Calculated properties

Ag4Zn8In in Pmm2 / r2SCAN / electrons per atom (filled shells, In 5p): 2.6 / band centre from the Fermi level (filled shells, In 5p): -3.40 eV
monoclinic lanthanum cobalt palladium iodide (La4CoPdI2) in #10 / r2SCAN+rVV10 / electrons per atom (filled shells, La 5d): 2.1 / band centre from the Fermi level (filled shells, La 5d): -2.03 eV / electrons per atom (filled shells, La 4f): 0.2 / band centre from the Fermi level (filled shells, La 4f): -1.96 eV / electrons per atom (filled shells, Co 3d): 7.9 / band centre from the Fermi level (filled shells, Co 3d): -1.76 eV
rhombohedral Ca2Mn2Ni15 intermetallic in #166 / r2SCAN / electrons per atom (filled shells, Mn 3d): 5.6 / band centre from the Fermi level (filled shells, Mn 3d): -2.91 eV / electrons per atom (filled shells, Ni 3d): 8.9 / band centre from the Fermi level (filled shells, Ni 3d): -2.07 eV
triclinic lanthanum neptunium oxide (LaNp4O12) in #2 / r2SCAN+U / electrons per atom (filled shells, Np 5f): 3.6 / band centre from the valence band top (filled shells, Np 5f): -1.58 eV / electrons per atom (filled shells, O 2p): 4.5 / band centre from the valence band top (filled shells, O 2p): -2.84 eV
monoclinic Ni(SO4)2 in #12 / r2SCAN+U+rVV10 / electrons per atom (filled shells, Ni 3d): 8.0 / band centre from the valence band top (filled shells, Ni 3d): -3.55 eV / electrons per atom (filled shells, S 3p): 1.2 / band centre from the valence band top (filled shells, S 3p): -6.11 eV / electrons per atom (filled shells, O 2p): 4.7 / band centre from the valence band top (filled shells, O 2p): -3.10 eV
rhombohedral silver bismuth selenide (Ag8BiSe6) in #148 / r2SCAN / electrons per atom (filled shells, Ag 4d): 9.8 / band centre from the Fermi level (filled shells, Ag 4d): -3.84 eV / electrons per atom (filled shells, Bi 6s): 1.9 / band centre from the Fermi level (filled shells, Bi 6s): -10.40 eV / electrons per atom (filled shells, Bi 6p): 2.3 / electrons per atom (filled shells, Se 4p): 4.7
Sr2YAsO6 in R-3 / r2SCAN / electrons per atom (filled shells, Y 4d): 1.4 / band centre from the valence band top (filled shells, Y 4d): -2.68 eV / electrons per atom (filled shells, As 4s): 0.6 / band centre from the valence band top (filled shells, As 4s): -8.65 eV / electrons per atom (filled shells, As 4p): 1.1 / band centre from the valence band top (filled shells, As 4p): -4.93 eV
La2MgAlN in P4/mmm / r2SCAN / electrons per atom (filled shells, La 5d): 2.0 / band centre from the Fermi level (filled shells, La 5d): -2.04 eV / electrons per atom (filled shells, La 4f): 0.2 / band centre from the Fermi level (filled shells, La 4f): -1.74 eV / electrons per atom (filled shells, Al 3p): 2.4 / band centre from the Fermi level (filled shells, Al 3p): -1.07 eV
triclinic potassium molybdenum bromide (KMo2Br11) in #2 / r2SCAN+U+rVV10 / electrons per atom (filled shells, K 3p): 6.0 / band centre from the valence band top (filled shells, K 3p): -12.45 eV / electrons per atom (filled shells, Mo 4d): 4.6 / electrons per atom (filled shells, Br 4p): 5.2 / band centre from the valence band top (filled shells, Br 4p): -2.03 eV
Ca2Rh3PdSn4 in P-4m2 / r2SCAN / electrons per atom (filled shells, Sn 5p): 2.8 / band centre from the Fermi level (filled shells, Sn 5p): -3.14 eV
monoclinic LiSbO2 in #14 / r2SCAN+rVV10 / electrons per atom (filled shells, Sb 5s): 1.4 / band centre from the valence band top (filled shells, Sb 5s): -5.82 eV / electrons per atom (filled shells, Sb 5p): 1.7 / band centre from the valence band top (filled shells, Sb 5p): -2.87 eV / electrons per atom (filled shells, O 2p): 5.1 / band centre from the valence band top (filled shells, O 2p): -2.23 eV
orthorhombic CaYIrGa intermetallic in #38 / r2SCAN / electrons per atom (filled shells, Y 4d): 2.0 / band centre from the Fermi level (filled shells, Y 4d): -2.20 eV / electrons per atom (filled shells, Ir 5d): 8.3 / band centre from the Fermi level (filled shells, Ir 5d): -2.43 eV / electrons per atom (filled shells, Ga 4s): 1.4 / band centre from the Fermi level (filled shells, Ga 4s): -6.54 eV
orthorhombic Cu3VSe2S2 in #35 / r2SCAN / electrons per atom (filled shells, Cu 3d): 9.6 / band centre from the valence band top (filled shells, Cu 3d): -2.56 eV / electrons per atom (filled shells, V 3d): 3.9 / band centre from the valence band top (filled shells, V 3d): -2.85 eV / electrons per atom (filled shells, Se 4p): 4.6 / band centre from the valence band top (filled shells, Se 4p): -3.40 eV
La2Pt3InGa4 in P-4m2 / r2SCAN / electrons per atom (filled shells, Ga 4p): 2.1 / band centre from the Fermi level (filled shells, Ga 4p): -3.05 eV
orthorhombic Ba2SnGeTe5 in #36 / r2SCAN+rVV10 / electrons per atom (filled shells, Ba 5p): 6.0 / band centre from the Fermi level (filled shells, Ba 5p): -13.33 eV / electrons per atom (filled shells, Sn 5s): 1.8 / band centre from the Fermi level (filled shells, Sn 5s): -5.99 eV / electrons per atom (filled shells, Sn 5p): 2.0 / electrons per atom (filled shells, Ge 4s): 1.5
tetragonal scandium nickel germanide (Sc2NiGe2) in #127 / r2SCAN / electrons per atom (filled shells, Ge 4p): 3.2 / band centre from the Fermi level (filled shells, Ge 4p): -3.29 eV
C12H8Br2MnN4 in Pnnm / r2SCAN+rVV10 / electrons per atom (filled shells, Mn 3d): 5.2 / band centre from the valence band top (filled shells, Mn 3d): -2.22 eV / electrons per atom (filled shells, C 2p): 2.4 / band centre from the valence band top (filled shells, C 2p): -5.84 eV / electrons per atom (filled shells, N 2p): 3.4 / band centre from the valence band top (filled shells, N 2p): -4.63 eV
monoclinic yttrium scandium aluminum silicide (YScAl3Si2) in #8 / r2SCAN / electrons per atom (filled shells, Y 4d): 2.5 / band centre from the Fermi level (filled shells, Y 4d): -2.56 eV / electrons per atom (filled shells, Sc 3d): 2.0 / band centre from the Fermi level (filled shells, Sc 3d): -1.94 eV / electrons per atom (filled shells, Al 3p): 2.1 / band centre from the Fermi level (filled shells, Al 3p): -3.86 eV
triclinic titanium oxide (Ti5O9) in #1 / r2SCAN+U / electrons per atom (filled shells, Ti 3d): 2.0 / band centre from the valence band top (filled shells, Ti 3d): -5.12 eV / electrons per atom (filled shells, O 2p): 4.9 / band centre from the valence band top (filled shells, O 2p): -5.20 eV
tetragonal EuIn intermetallic in #123 / r2SCAN / electrons per atom (filled shells, In 5p): 1.9 / band centre from the Fermi level (filled shells, In 5p): -1.47 eV
rhombohedral Al8BC5 in #166 / r2SCAN / electrons per atom (filled shells, Al 3p): 1.5 / electrons per atom (filled shells, B 2p): 3.0 / band centre from the Fermi level (filled shells, B 2p): -2.36 eV / electrons per atom (filled shells, C 2p): 3.9 / band centre from the Fermi level (filled shells, C 2p): -2.69 eV
C2H12F6N2O6P2U2 in P-1 / r2SCAN+rVV10 / electrons per atom (filled shells, N 2p): 3.6 / band centre from the valence band top (filled shells, N 2p): -9.17 eV / electrons per atom (filled shells, H 1s): 0.6 / band centre from the valence band top (filled shells, H 1s): -7.42 eV / electrons per atom (filled shells, U 6d): 1.2 / band centre from the valence band top (filled shells, U 6d): -6.26 eV
tetragonal ytterbium tin germanide (Yb2SnGe2) in #127 / r2SCAN / electrons per atom (filled shells, Yb 5d): 1.8 / band centre from the Fermi level (filled shells, Yb 5d): -3.78 eV / electrons per atom (filled shells, Yb 4f): 13.7 / band centre from the Fermi level (filled shells, Yb 4f): -0.33 eV / electrons per atom (filled shells, Sn 5s): 1.3 / band centre from the Fermi level (filled shells, Sn 5s): -6.99 eV
monoclinic Au4Sn2Bi3 intermetallic in #12 / r2SCAN+rVV10 / electrons per atom (filled shells, Bi 6s): 1.9 / band centre from the Fermi level (filled shells, Bi 6s): -10.98 eV / electrons per atom (filled shells, Bi 6p): 3.2 / band centre from the Fermi level (filled shells, Bi 6p): -3.09 eV
tetragonal V5B2P in #140 / r2SCAN / electrons per atom (filled shells, V 3d): 4.0 / band centre from the Fermi level (filled shells, V 3d): -2.25 eV / electrons per atom (filled shells, B 2p): 2.7 / band centre from the Fermi level (filled shells, B 2p): -3.84 eV / electrons per atom (filled shells, P 3p): 3.7 / band centre from the Fermi level (filled shells, P 3p): -5.17 eV
hexagonal YCu2Zn3 intermetallic in #191 / r2SCAN / electrons per atom (filled shells, Y 4d): 2.6 / band centre from the Fermi level (filled shells, Y 4d): -2.11 eV / electrons per atom (filled shells, Cu 3d): 9.8 / band centre from the Fermi level (filled shells, Cu 3d): -3.27 eV / electrons per atom (filled shells, Zn 3d): 10 / band centre from the Fermi level (filled shells, Zn 3d): -7.45 eV
Sr4Nb3O10(PO4) in P1 / r2SCAN / electrons per atom (filled shells, Nb 4d): 2.6 / band centre from the valence band top (filled shells, Nb 4d): -4.13 eV / electrons per atom (filled shells, P 3p): 1.0 / band centre from the valence band top (filled shells, P 3p): -5.30 eV / electrons per atom (filled shells, O 2p): 5.0 / band centre from the valence band top (filled shells, O 2p): -2.77 eV
orthorhombic rubidium lead fluoride (RbPb2F7) in #65 / r2SCAN / electrons per atom (filled shells, F 2p): 5.6 / band centre from the Fermi level (filled shells, F 2p): -3.97 eV
monoclinic strontium tin selenide (SrSn5Se6) in #12 / r2SCAN+rVV10 / electrons per atom (filled shells, Sn 5s): 1.9 / band centre from the valence band top (filled shells, Sn 5s): -6.24 eV / electrons per atom (filled shells, Sn 5p): 1.7 / electrons per atom (filled shells, Se 4p): 4.7 / band centre from the valence band top (filled shells, Se 4p): -3.27 eV
triclinic gallium chromium sulfide (GaCr3S5) in #1 / r2SCAN / electrons per atom (filled shells, Ga 4s): 1.8 / band centre from the valence band top (filled shells, Ga 4s): -3.89 eV / electrons per atom (filled shells, Ga 4p): 1.1 / electrons per atom (filled shells, Cr 3d): 4.7 / band centre from the valence band top (filled shells, Cr 3d): -2.46 eV / electrons per atom (filled shells, S 3p): 4.6
hexagonal cesium potassium gold arsenide (CsK4AuAs2) in #194 / r2SCAN+rVV10 / electrons per atom (filled shells, Cs 5p): 6.0 / band centre from the valence band top (filled shells, Cs 5p): -9.85 eV / electrons per atom (filled shells, K 3p): 6.0 / band centre from the valence band top (filled shells, K 3p): -14.91 eV / electrons per atom (filled shells, Au 5d): 9.7 / band centre from the valence band top (filled shells, Au 5d): -3.88 eV
trigonal TiV3C2As2 in #156 / r2SCAN / electrons per atom (filled shells, Ti 3d): 2.9 / band centre from the Fermi level (filled shells, Ti 3d): -3.00 eV / electrons per atom (filled shells, V 3d): 3.9 / band centre from the Fermi level (filled shells, V 3d): -2.89 eV / electrons per atom (filled shells, C 2p): 3.3 / band centre from the Fermi level (filled shells, C 2p): -4.31 eV